Formula & Space group & Method & Result & expt. \\
\hline
BaMo$_6$S$_3$Te$_3$ & P$\bar{6}$ & r²SCAN+rVV10 & elastic shear modulus 29.5 GPa; tensile modulus 73.1 GPa; Poisson coefficient 0.24; mass per unit volume 6.14 g/cm³; B 39.1 GPa; elastic anisotropy (universal index) 2.3 & - \\
GaNi$_2$S$_3$ & Cc & r2SCAN & elastic shear modulus 30 GPa; tensile modulus 80 GPa & - \\
SiSn$_3$Zr$_5$ & P6$_3$/mcm & r2SCAN & elastic shear modulus 79 GPa; tensile modulus 193 GPa & - \\
Na$_4$O$_7$P$_2$ & P2$_1$2$_1$2$_1$ & r2SCAN & elastic shear modulus 26.5 GPa; tensile modulus 67.6 GPa; Poisson coefficient 0.27; mass per unit volume 2.63 g/cm³; B 49.5 GPa; elastic anisotropy (universal index) 0.66 & density 2.534 g/cm³ (298 K) \\